Computed values

Within r2SCAN meta-GGA, CuAu-ordered Ga2AsP (#115) is found to have a shear modulus of 52.6 GPa, a Young's modulus of 130 GPa, a Poisson ratio of 0.23, a density of 4.75 g/cm³, a hydrostatic bulk modulus of 79.9 GPa and a universal anisotropy index of 0.42. ZnCdGe2As2P2 (#5) was studied in r²SCAN+rVV10, where its shear modulus equals 41 GPa and its Young's modulus equals 104 GPa. Mn2LaSr3O8 (#38) was studied in r²SCAN+U, where its shear modulus equals 77.6 GPa, its Young's modulus equals 197 GPa, its Poisson ratio equals 0.27, its density equals 5.73 g/cm³, its hydrostatic bulk modulus equals 141 GPa and its universal anisotropy index equals 0.02. Sc3SiC3 (Cmcm) was studied in r2SCAN meta-GGA, where its shear modulus equals 98.4 GPa, its Young's modulus equals 242 GPa, its Poisson ratio equals 0.23, its density equals 3.56 g/cm³, its hydrostatic bulk modulus equals 149 GPa and its universal anisotropy index equals 0.14. AgPtPd4 (#70) was studied in r2SCAN meta-GGA, where its shear modulus equals 58.0 GPa, its Young's modulus equals 157 GPa, its Poisson ratio equals 0.35, its density equals 13.2 g/cm³, its hydrostatic bulk modulus equals 181 GPa and its universal anisotropy index equals 1.2. Within r²SCAN+rVV10, BaZrB2O6 (#167) is found to have a shear modulus of 35 GPa and a Young's modulus of 94 GPa. trigonal Se was studied in r²SCAN+rVV10, where its shear modulus equals 11.6 GPa, its Young's modulus equals 29.3 GPa, its Poisson ratio equals 0.26, its density equals 4.88 g/cm³, its hydrostatic bulk modulus equals 14.8 GPa and its universal anisotropy index equals 7.8. As measured, it has a shear modulus of 9 GPa, a Young's modulus of 24 GPa, a Poisson's ratio of 0.27, a density of 4.82 g/cm³ (grey, 293 K) and a bulk modulus of 9.1 GPa (hexagonal, 298 K). CuRhLa2Ge4 (#38) was studied in r2SCAN meta-GGA, where its shear modulus equals 45.1 GPa, its Young's modulus equals 117 GPa, its Poisson ratio equals 0.30, its density equals 7.47 g/cm³, its hydrostatic bulk modulus equals 96.2 GPa and its universal anisotropy index equals 0.22. Within r2SCAN meta-GGA, AlCuPdZr (#186) is found to have a shear modulus of 59.3 GPa, a Young's modulus of 157 GPa, a Poisson ratio of 0.32, a density of 7.35 g/cm³, a hydrostatic bulk modulus of 145 GPa and a universal anisotropy index of 0.12. SmCrO3 (Pnma) was studied in r²SCAN+U, where its shear modulus equals 102 GPa and its Young's modulus equals 261 GPa. Within r2SCAN meta-GGA, Zr26PtP27 (Fm-3m) is found to have a shear modulus of 78 GPa and a Young's modulus of 199 GPa. Al5PtHf (#123) was studied in r2SCAN meta-GGA, where its shear modulus equals 64.8 GPa, its Young's modulus equals 166 GPa, its Poisson ratio equals 0.28, its density equals 7.09 g/cm³, its hydrostatic bulk modulus equals 125 GPa and its universal anisotropy index equals 0.20.